Simulation summary

Calculations on Cs2NaMnBr6 (space group C2/m) with r2SCAN+U (remark: the magnetic order is undecided) yield a total spin moment of 4.0 μB/formula unit.

With r2SCAN+rVV10, we obtain for InSb3Se6 (space group P21/m) a magnetic moment per formula unit of 0.00 μB.

With r2SCAN, we obtain for Rh$_6$VO$_{24}$P$_5$ (space group No. 38) a total spin moment per formula unit of 0.00 μB.

With r2SCAN, we obtain for CdY$_3$N (space group No. 221) a total spin moment of 0.00 μB per formula unit.